Simulation summary

Formula	Symmetry	Case	Method	Remark	Result
Al2SbAs	I-42d	(001) surface, ending in half a plane of Al over SbAs	r2SCAN+rVV10	-	computed surface bandgap Eg 1.08 eV
As₂SeS₂	R3̄m	-	r2SCAN+rVV10	-	shortest As–S distance 2.50 Å; shortest As–Se distance 2.78 Å
FeCoAlSi	Pmmm	-	r2SCAN	-	optical dielectric constant (real part, 633 nm) 4.9; imaginary part of the dielectric function at 633 nm 17
Ba6NiAu	P-31c	+2.25% shear strain between [1-100] and [0001]	r2SCAN	-	nearest-neighbor distance averaged over all atoms 3.134 Å; shortest bond length from Ni to its first coordination sphere 3.094 Å; maximum first-shell Ni–neighbour separation r_max 3.141 Å
InGa₄P₄As	Cm	(010) face, 7.9 Å thin film	SCAN+rVV10	doubtful: it includes the strain energy of another functional's geometry	surface energy per unit area 0.89 J m⁻²
Sr₂MgPtO₆	Fm3̄m	-	r2SCAN	-	Im ε_inter at ħω = 0.5 eV 29; Im ε_inter at ħω = 0.75 eV 11; Im ε_inter at ħω = 1 eV 0.97; Im ε_inter at ħω = 1.25 eV 1.2; Im ε_inter at ħω = 1.5 eV 2.3; Im ε_inter at ħω = 2 eV 2.3
Y₈Ni₂Ru	C2/m	-	r2SCAN	-	Fermi-level DOS projected onto Y 4d orbitals (per eV per Y atom) 0.89; Fermi-level DOS projected onto Ni 3d orbitals (per eV per Ni atom) 0.48; Fermi-level DOS projected onto Ru 4d orbitals (per eV per Ru atom) 0.29
Ca₂RhB₁₀	Pbam	-	r2SCAN	-	Vzz at the Ca nucleus 1.33 ×10²¹ V/m²; ηQ(Ca) 0.02; absolute value of the nuclear quadrupole coupling constant of calcium 1.32 MHz; frequency of the uppermost Ca NQR line 0.282 MHz; Vzz at the Rh nucleus -7.03 ×10²¹ V/m²; ηQ(Rh) 0.84